crystal & symmetry & theory & intrinsic σ/τ at 900 K [×10¹⁸ per Ω m s] \\
\hline
monoclinic Ag$_{3}$AsO$_{4}$ (silver arsenate) & C2/c & HSE06+SOC & 0.0034 \\